Crystal	Space group	Case	Theory	Result
C9H13ClN2O2	P-1	-	r²SCAN+rVV10	H–O nearest-neighbor distance 0.98 Å; H–N nearest-neighbor distance 1.01 Å; C–H nearest-neighbor distance 1.08 Å; C–N nearest-neighbor distance 1.33 Å; C–C nearest-neighbor distance 1.37 Å; H–Cl nearest-neighbor distance 2.11 Å
AuSn(10-10) [P6_3/mmc]/MnGa(001) [P4/mmm] stack	-	-	r²SCAN+rVV10	work per unit area to separate the interface into two free surfaces 2.43 J/m²; minimum atom–atom distance between film and substrate 2.66 Å
SrYAuSe3	P21/m	(010) surface, 10.2 Å film	r2SCAN	conduction band minimum below the vacuum level 3.8 eV
InAlN (63.3% In)	P6_3mc	random substitutional alloy	r2SCAN	formation enthalpy -0.6 eV per atom
ordered Mg0.25Zn0.75Se	I-42m	-	r2SCAN	static dielectric constant κ 9
HfSr2S4	Pbam	-	r²SCAN+rVV10 shifted to the HSE06 gap	static refractive index n(0) 2.36; ε_inf 5.55; optical constant n at 589 nm 2.50; birefringence in the long-wavelength limit 0.089; birefringence at a wavelength of 589 nm 0.142; photon energy hν at the 1 per micron onset of direct absorption 2.86 eV
CuIr5Sc6	Immm	-	r2SCAN	Sc-3d N(EF) per eV per Sc atom 0.33; Ir-5d N(EF) per eV per Ir atom 0.20; Cu-3d N(EF) per eV per Cu atom 0.18
NiCoTiGe	I-4m2	-	r²SCAN+SOC	spin magnetization 0.29 T
Na2Al2Se3	C2/m	-	r²SCAN shifted to the HSE06 gap	refractive index n for 589 nm light polarised normal to (001) 2.39; real part of the refractive index for E ∥ a at 589 nm 2.45; nb(589 nm) 2.45
Zn2KBO3Cl2	R32	-	PBEsol	average volume per atom 20 Å³/atom
C16H12CoN8	P-1	-	r²SCAN+rVV10	principal component of the electric field gradient at the cobalt site -22.1 ×10²¹ V/m²; η of the EFG at Co 0.02; unsigned quadrupole coupling constant (QCC) of Co 225 MHz; highest Co NQR frequency 48.2 MHz
BiAgTlCl6	C2	-	r²SCAN+rVV10	electron effective mass along an axis tilted 4 degrees from [101] 3.1 m₀; electron effective mass along the b axis 4.7 m₀; electron effective mass along an axis tilted 8 degrees from [10−1] 15 m₀